{"compound": "Rb2AcReN4", "space_group": "Pmn2_1", "method": "r2SCAN", "electron effective mass [m_e]": 1.30}
{"compound": "Mg3HgSe4", "space_group": "P-43m", "method": "TASK", "electron effective mass [m_e]": 0.23}